CaLu₂O₄ (Pnma) by an estimate of Ce³⁺'s light (r2SCAN+U ΔSCF and a learned potential's force constants, scaled to measurement) -> predicted energy of the 5d–4f luminescence of Ce³⁺ 2.49 eV
AsSc₂Si (Cmcm) by DFT (r2SCAN) -> C11 178 GPa, C12 46.4 GPa, C13 73.3 GPa, C22 191 GPa, C23 30.8 GPa, C33 183 GPa
Na₆OPo₂ (P3̄m1) by DFT (r2SCAN) -> occupation n_6p per Po atom 5.2, DOS-weighted average of E − E_VBM over occupied Po 6p states -1.13 eV, occupation n_2p per O atom 5.4, DOS-weighted average of E − E_VBM over occupied O 2p states -1.01 eV
ordered Ge₀.₁₂₅Si₀.₈₇₅ (P3m1), constrained to the SnSi₇ lattice by DFT (PBEsol) -> calculated minimum direct energy gap 0.684 eV